Calculated properties

Q: What does DFT-r2SCAN give for CCo₈N₃ (C2/m)?
A: The mean separation ⟨d⟩ between nitrogen and its 6 closest neighbors is 1.875 Å and the mean separation ⟨d⟩ between carbon and its 6 closest neighbors is 1.883 Å.